La5CoIn2 (Pbam) by r²SCAN => energy above hull (E_hull) 45 meV per atom, cohesive energy 4.01 eV atom⁻¹, DOS(EF) 0.88 per eV per atom, unrenormalized Sommerfeld coefficient γ0 16.64 mJ/(mol K²), density ρ 6.45 g/cm³
Ag3Ga (P-6m2) by r²SCAN => energy above hull (E_hull) 23 meV per atom, cohesive energy 2.85 eV atom⁻¹, DOS(EF) 0.23 per eV per atom, unrenormalized Sommerfeld coefficient γ0 2.20 mJ/(mol K²), density ρ 9.59 g/cm³
Ba4MnSb4 (P42/nmc) by r2SCAN+rVV10 => energy above hull (E_hull) 101 meV per atom, cohesive energy 3.65 eV atom⁻¹, DOS(EF) 0.49 per eV per atom, unrenormalized Sommerfeld coefficient γ0 10.44 mJ/(mol K²), density ρ 5.08 g/cm³, energy of formation including the spin-orbit interaction -1.044 eV atom⁻¹
Sc3AgZn2 (P4/mmm) by r²SCAN => energy above hull (E_hull) 0.0 meV per atom, cohesive energy 3.35 eV atom⁻¹, DOS(EF) 0.71 per eV per atom, unrenormalized Sommerfeld coefficient γ0 10.08 mJ/(mol K²), density ρ 5.46 g/cm³
Pd6Zn5Si (Immm) by r²SCAN => energy above hull (E_hull) 14 meV per atom, cohesive energy 3.62 eV atom⁻¹, DOS(EF) 0.35 per eV per atom, unrenormalized Sommerfeld coefficient γ0 10.0 mJ/(mol K²), density ρ 9.90 g/cm³
La8Sb5Se (I-4) by r2SCAN+rVV10 => energy above hull (E_hull) 41 meV per atom, cohesive energy 5.02 eV atom⁻¹, DOS(EF) 1.10 per eV per atom, unrenormalized Sommerfeld coefficient γ0 36.3 mJ/(mol K²), density ρ 6.79 g/cm³, energy of formation including the spin-orbit interaction -1.412 eV atom⁻¹
Ca3In2Ga4 (C2/m) by r²SCAN => energy above hull (E_hull) 69 meV per atom, cohesive energy 3.02 eV atom⁻¹, DOS(EF) 0.37 per eV per atom, unrenormalized Sommerfeld coefficient γ0 7.92 mJ/(mol K²), density ρ 4.87 g/cm³
Mo6PtGe (Pm-3) by r²SCAN => energy above hull (E_hull) 9 meV per atom, cohesive energy 5.57 eV atom⁻¹, DOS(EF) 0.46 per eV per atom, unrenormalized Sommerfeld coefficient γ0 8.72 mJ/(mol K²), density ρ 11.46 g/cm³, energy of formation including the spin-orbit interaction -0.157 eV atom⁻¹
V3O5F (P21) by r2SCAN+U => energy above hull (E_hull) 11 meV per atom, DOS(EF) 0.03 per eV per atom, unrenormalized Sommerfeld coefficient γ0 0.63 mJ/(mol K²), density ρ 4.54 g/cm³
NaTc2O2Cl6 (Immm) by r2SCAN+rVV10 => energy above hull (E_hull) 44 meV per atom, cohesive energy 3.90 eV atom⁻¹, DOS(EF) 0.23 per eV per atom, unrenormalized Sommerfeld coefficient γ0 6.1 mJ/(mol K²), density ρ 3.59 g/cm³
W2RuIr9 (P4/mmm) by r²SCAN => energy above hull (E_hull) 54 meV per atom, cohesive energy 7.40 eV atom⁻¹, DOS(EF) 0.76 per eV per atom, unrenormalized Sommerfeld coefficient γ0 21.5 mJ/(mol K²), density ρ 21.2 g/cm³, energy of formation including the spin-orbit interaction -0.203 eV atom⁻¹
Li3TbBi2 (P-3m1) by r²SCAN (remark: 4f levels left out) => energy above hull (E_hull) 0.0 meV per atom, DOS(EF) 0.02 per eV per atom, unrenormalized Sommerfeld coefficient γ0 0.30 mJ/(mol K²), density ρ 7.28 g/cm³, energy of formation including the spin-orbit interaction -0.789 eV atom⁻¹
YScPdPt (F-43m) by r²SCAN => energy above hull (E_hull) 60 meV per atom, cohesive energy 5.56 eV atom⁻¹, DOS(EF) 0.57 per eV per atom, unrenormalized Sommerfeld coefficient γ0 5.40 mJ/(mol K²), density ρ 9.25 g/cm³, energy of formation including the spin-orbit interaction -1.067 eV atom⁻¹
CuP2 (C2/c) by r²SCAN => energy above hull (E_hull) 104 meV per atom, cohesive energy 3.62 eV atom⁻¹, DOS(EF) 0.36 per eV per atom, unrenormalized Sommerfeld coefficient γ0 2.52 mJ/(mol K²), density ρ 4.36 g/cm³; vs lab value: CuP2 (phase not stated): density 4.2 g/cm³ (monoclinic crystals)
Ca3Sn2N2 (I4/mmm) by r²SCAN => energy above hull (E_hull) 1 meV per atom, cohesive energy 4.00 eV atom⁻¹, DOS(EF) 0.28 per eV per atom, unrenormalized Sommerfeld coefficient γ0 4.55 mJ/(mol K²), density ρ 4.57 g/cm³, energy of formation including the spin-orbit interaction -0.805 eV atom⁻¹
NdBC (P212121) by r²SCAN => energy above hull (E_hull) 0.0 meV per atom, DOS(EF) 0.22 per eV per atom, unrenormalized Sommerfeld coefficient γ0 1.59 mJ/(mol K²), density ρ 6.29 g/cm³
Ca2MgIn9 (P4/mmm) by r²SCAN => energy above hull (E_hull) 25 meV per atom, cohesive energy 2.59 eV atom⁻¹, DOS(EF) 0.43 per eV per atom, unrenormalized Sommerfeld coefficient γ0 12.0 mJ/(mol K²), density ρ 6.23 g/cm³
ZrNb5C4 (C2/m) by r²SCAN => energy above hull (E_hull) 86 meV per atom, cohesive energy 7.46 eV atom⁻¹, DOS(EF) 0.40 per eV per atom, unrenormalized Sommerfeld coefficient γ0 9.4 mJ/(mol K²), density ρ 7.43 g/cm³
In5GaS8 (I-4) by r²SCAN => energy above hull (E_hull) 112 meV per atom, cohesive energy 3.40 eV atom⁻¹, DOS(EF) 0.25 per eV per atom, unrenormalized Sommerfeld coefficient γ0 8.1 mJ/(mol K²), density ρ 4.55 g/cm³
ScMg5Ag4 (P4/mmm) by r²SCAN => energy above hull (E_hull) 35 meV per atom, cohesive energy 2.57 eV atom⁻¹, DOS(EF) 0.46 per eV per atom, unrenormalized Sommerfeld coefficient γ0 10.8 mJ/(mol K²), density ρ 5.19 g/cm³
CrRuRhGa (F-43m) by r²SCAN => energy above hull (E_hull) 0.0 meV per atom, cohesive energy 4.92 eV atom⁻¹, DOS(EF) 0.02 per eV per atom, unrenormalized Sommerfeld coefficient γ0 0.24 mJ/(mol K²), density ρ 10.12 g/cm³
Pd4Ag3Te (I4/mmm) by r²SCAN => energy above hull (E_hull) 39 meV per atom, cohesive energy 3.55 eV atom⁻¹, DOS(EF) 0.42 per eV per atom, unrenormalized Sommerfeld coefficient γ0 7.92 mJ/(mol K²), density ρ 10.86 g/cm³, energy of formation including the spin-orbit interaction -0.132 eV atom⁻¹
Mg3HfZr3 (P63/m) by r²SCAN => energy above hull (E_hull) 54 meV per atom, cohesive energy 4.05 eV atom⁻¹, DOS(EF) 0.75 per eV per atom, unrenormalized Sommerfeld coefficient γ0 12.39 mJ/(mol K²), density ρ 5.54 g/cm³, energy of formation including the spin-orbit interaction 0.029 eV atom⁻¹
Sr2CaPd2 (Immm) by r²SCAN => energy above hull (E_hull) 42 meV per atom, cohesive energy 3.30 eV atom⁻¹, DOS(EF) 0.44 per eV per atom, unrenormalized Sommerfeld coefficient γ0 5.15 mJ/(mol K²), density ρ 4.84 g/cm³